Simulation summary

r²SCAN gives Rb<sub>3</sub>Cr<sub>3</sub>Se<sub>5</sub>S (space group No. 8) a volume of the unit cell of 583.7 Å³ and a number of formula units Z of 2.